Task: estimate the r2SCAN+rVV10 result for Pt1 Sb2 Sr1 (P2_1/m).
Answer: E above hull 54 meV atom⁻¹, energy of cohesion 4.25 eV per atom, Fermi-level density of states 0.30 per eV per atom, bare Sommerfeld coefficient 2.80 mJ/(mol K²), density 8.22 g/cm³ and formation energy per atom including spin-orbit coupling -0.818 eV per atom

Q: What does r²SCAN give for Co1 Hf3 Te2 Ti3 (P-62m)?
A: The E above hull is 24 meV atom⁻¹, the energy of cohesion is 5.18 eV per atom, the Fermi-level density of states is 0.59 per eV per atom, the bare Sommerfeld coefficient is 12.60 mJ/(mol K²), the density is 9.78 g/cm³ and the formation energy per atom including spin-orbit coupling is -0.458 eV per atom.

Task: estimate the r²SCAN result for Ag1 Pt2 Sr4 (R-3m).
Answer: E above hull 54 meV atom⁻¹, energy of cohesion 3.66 eV per atom, Fermi-level density of states 0.60 per eV per atom, bare Sommerfeld coefficient 9.87 mJ/(mol K²), density 6.89 g/cm³ and formation energy per atom including spin-orbit coupling -0.572 eV per atom

Q: What does r2SCAN+rVV10 give for Co2VTe3 (P21/m)?
A: The E above hull is 86 meV atom⁻¹, the energy of cohesion is 3.97 eV per atom, the Fermi-level density of states is 0.29 per eV per atom, the bare Sommerfeld coefficient is 4.14 mJ/(mol K²), the density is 6.77 g/cm³ and the formation energy per atom including spin-orbit coupling is -0.229 eV per atom.

Q: What does r²SCAN give for Mn1 Pd3 Pt3 (R-3)?
A: The E above hull is 35 meV atom⁻¹, the energy of cohesion is 4.91 eV per atom, the Fermi-level density of states is 1.16 per eV per atom, the bare Sommerfeld coefficient is 19.18 mJ/(mol K²), the density is 15.17 g/cm³ and the formation energy per atom including spin-orbit coupling is -0.255 eV per atom.

Q: What does r²SCAN give for Al1 Fe2 (Pnma)?
A: The E above hull is 36 meV atom⁻¹, the energy of cohesion is 4.50 eV per atom, the Fermi-level density of states is 0.49 per eV per atom, the bare Sommerfeld coefficient is 3.48 mJ/(mol K²) and the density is 6.18 g/cm³.

Task: estimate the r²SCAN result for Fe14 Ga1 Mo1 (Cmmm).
Answer: E above hull 51 meV atom⁻¹, energy of cohesion 4.60 eV per atom, Fermi-level density of states 0.52 per eV per atom, bare Sommerfeld coefficient 19.5 mJ/(mol K²) and density 8.15 g/cm³

Task: estimate the r²SCAN result for Ge1 In1 Sc2 (P2_1/m).
Answer: E above hull 87 meV atom⁻¹, energy of cohesion 4.25 eV per atom, Fermi-level density of states 0.67 per eV per atom, bare Sommerfeld coefficient 6.28 mJ/(mol K²) and density 5.32 g/cm³